## GaSb/In0.9375Ga0.0625As0.6875Sb0.3125 interface on a (001) GaSb substrate
HSE06 + SOC results
remark: a layer has next to no gap
band offset CBM(In0.9375Ga0.0625As0.6875Sb0.3125) − CBM(GaSb): -0.798 eV
band offset VBM(GaSb) − VBM(In0.9375Ga0.0625As0.6875Sb0.3125): 0.234 eV
theoretical energy gap of GaSb: 0.589 eV
theoretical energy gap of In0.9375Ga0.0625As0.6875Sb0.3125: 0.025 eV

## Al0.8125In0.1875N/AlN interface on a (10−10) AlN substrate
HSE06 + SOC results
band offset CBM(AlN) − CBM(In0.1875Al0.8125N): 1.163 eV
theoretical energy gap of Al0.8125In0.1875N: 3.780 eV
theoretical energy gap of AlN: 5.635 eV

## Al0.75In0.25As/Al0.375Ga0.625As0.8125Sb0.1875 interface on a (001) Al0.75In0.25As substrate
HSE06 + SOC results
band offset CBM(Al0.375Ga0.625As0.8125Sb0.1875) − CBM(In0.25Al0.75As): -0.096 eV
band offset VBM(In0.25Al0.75As) − VBM(Al0.375Ga0.625As0.8125Sb0.1875): -0.425 eV
theoretical energy gap of Al0.75In0.25As: 1.929 eV
theoretical energy gap of Al0.375Ga0.625As0.8125Sb0.1875: 1.408 eV

## β-In0.5Al0.5GaO3/β-Ga2O3 interface on a (010) β-Ga2O3 substrate
a dielectric-dependent hybrid + SOC results
band offset CBM(β-Ga2O3) − CBM(β-In0.5Al0.5GaO3): 0.108 eV
theoretical energy gap of β-In0.5Al0.5GaO3: 4.69 eV
theoretical energy gap of β-Ga2O3: 5.04 eV